When SrGaCmO4 (space group I4mm, No. 107) is calculated with r²SCAN, the distance to the next valence band of its spin is 0.03 eV.

We ran r²SCAN+rVV10 on C12H12Cl4N2O4 (space group C2/c, No. 15) and found that its mean electron mass is 14.00 m_e.

We ran PBEsol+DMFT on Pt3Co (space group Pm-3m, No. 221) (under uniaxial strain of +0.75% in the [110] direction) and found that its largest lasting moment of a d shell in the paramagnet is 1.748 μB and its largest instantaneous moment of a d shell is 1.971 μB.

When electrons in RbSb2 (space group C2/m) is calculated with HSE06 + spin-orbit coupling, the highest power factor over relaxation time (300 K) is 13 ×10¹⁰ W/(m K² s), the highest power factor over relaxation time (600 K) is 39 ×10¹⁰ W/(m K² s) and the highest power factor over relaxation time (900 K) is 63 ×10¹⁰ W/(m K² s).

When PtTi3C2 (space group P6_3/mmc, No. 194) is calculated with Eliashberg theory (on r²SCAN's linear response, with PBEsol's spin-orbit correction), the product of λ and the phonons' mean square energy in r2SCAN, with any correction for spin-orbit coupling is 534 meV² and the logarithmic mean energy of the phonons that couple is 14.3 meV.

When ZnPt3Y2Ge4 (space group P-4m2, No. 115) is calculated with r²SCAN, the colour CIELAB (L*) is 73, the colour CIELAB (a*) is 0.00, the colour CIELAB (b*) is 0.00 and the colour CIELAB (C*) is 1.

We ran r²SCAN+rVV10 on a-C31H7O6Si56 (2.171 g/cc) (remark: a learned potential made the glass; this method failed its lab check; its conductivities tend to be low) and found that its Allen-Feldman thermal conductivity (600 K) is 0.761 W/(m K).

We ran r²SCAN+rVV10 on P63/mmc WB2(0001) on P2/c InNbO4(110) and found that its shortest distance across is 2.04 Å and its interface dipole is 0.71 eV.

We ran GGA-PBEsol on NiVLa2O6 (space group R-3, No. 148) ((0001)-plane biaxial strain: -1%) (remark: not the ground state) and found that its density of states within about 0.2 eV of the Fermi level is 0.598 states/eV per atom, its spin polarisation near the Fermi level is 49.08 %, its largest spin moment on one atom is 1.364 μB, its energy relative to the unstrained cell is 2.416 meV/atom and its mean in-plane stress, positive in tension is -2.970 GPa.

When SnGaMgY (space group Pmmm, No. 47) is calculated with r²SCAN, the colour CIELAB (L*) is 84, the colour CIELAB (a*) is 0.00, the colour CIELAB (b*) is 2 and the colour CIELAB (C*) is 2.

We ran r²SCAN on Be2GeSiN4 (space group I-4, No. 82) (T = 600 K) and found that its lattice thermal conductivity is 36 W/(m K), its isotopically pure lattice thermal conductivity is 39 W/(m K), its lattice thermal conductivity in 100 nm grains is 20 W/(m K), its lattice thermal diffusivity is 9.2 mm²/s, its isochoric heat capacity is 3.96 MJ/(m³ K) and its heat capacity weighted anharmonic linewidth percent of frequency is 0.58.

We ran r²SCAN+rVV10 on a cubic CoAl (111)/fcc Au (111) junction and found that its work of separation is 3.19 J/m², its shortest distance across is 2.50 Å and its contact potential is -0.74 eV.

When Zn9Pd2La (space group I4_1/amd, No. 141) is calculated with r²SCAN, the permittivity at 633 nm (ε1) is -11 and the permittivity at 633 nm (ε2) is 21.

We ran PET-MAD-S 1.6 (machine-learned potential) on ZnAuYLa (space group F-43m, No. 216) and found that its bulk modulus is 63 GPa.

When SnAu4La2Ge3 (space group P-4m2, No. 115) is calculated with r²SCAN, the density is 10.6 g/cm³.

We ran r²SCAN+U on VMgF6 (space group P-1, No. 2) and found that its isochoric specific heat at 298 K is 0.849 J/(g K).

We ran GGA-PBEsol on Zn4NiCa (space group P-6m2, No. 187) and found that its computed band gap is 0.00 eV.

When the (101) surface of W3P (space group I-42m) (ending in W over W and W) is calculated with r²SCAN, the work function is 4.36 eV.

When Fe6YbGe6 (space group P6/mmm, No. 191) is calculated with r²SCAN, the reflectance (450 nm) is 46 %, the reflectance (550 nm) is 51 %, the reflectance (633 nm) is 52 % and the reflectance (650 nm) is 52 %.

When Sn5Sr6N2 (space group Pmmn, No. 59) is calculated with r²SCAN, the states at the Fermi level per eV per atom of its element (Sr 4d) is 0.11, the states at the Fermi level per eV per atom of its element (Sn 5s) is 0.003, the states at the Fermi level per eV per atom of its element (Sn 5p) is 0.16 and the states at the Fermi level per eV per atom of its element (N 2p) is 0.059.

We ran r²SCAN on Nb2Ru3Pt3 (space group Pmmm) and found that its elastic constant (C11) is 465 GPa, its elastic constant (C12) is 187 GPa, its elastic constant (C13) is 220 GPa, its elastic constant (C22) is 473 GPa, its elastic constant (C23) is 206 GPa and its elastic constant (C33) is 445 GPa.

We ran r²SCAN+rVV10 on C12H12F3NO3S (space group P1) and found that its elastic constant (C45) is 1.7 GPa, its elastic constant (C46) is 0.0 GPa and its elastic constant (C56) is -0.3 GPa.

We ran HSE06 on VMgAgO4(110) (space group Pnma, No. 62) (O-terminated, with O beneath, from the bulk band edges) and found that its surface electron affinity is 4.03 eV.

We ran r²SCAN+rVV10 on a-Si0.83Sr0.17OxNy (N/(N+O) = 0.63) (remark: a learned potential made the glass) and found that its density is 3.190 g/cm³, its Young's modulus is 143.828 GPa, its mean coordination of the cations is 4.496, its mean bond length is 1.977 Å and its formation energy is -1.793 eV/atom.